{"formula": "Tl2Pt2O7", "sg": "Fd-3m, cubic", "xc": "r2SCAN", "magnetic moment per formula unit [μB]": 0.00}
{"formula": "ScCr(BO3)2", "sg": "R-3", "xc": "r2SCAN", "remark": "the magnetic order is undecided", "magnetic moment per formula unit [μB]": 3.0}